a dielectric-dependent hybrid + spin-orbit coupling run on β-Al1.5Ga0.5O3/β-Al0.75Ga1.25O3 on β-Al1.5Ga0.5O3(010) (remark: this method failed a lab check: barrier for holes) finished: VBO (β-Al1.5Ga0.5O3 relative to β-Al0.75Ga1.25O3) = -0.151 eV
r2SCAN+U run on palladium(IV) oxide (PdO2) (P-3m1, #164) finished: crystallographic density D_x = 6.49 g/cm³; vs measured: PdO2 (rutile, P42/mnm): density 7.44 g/cm³ (powder, pycnometric)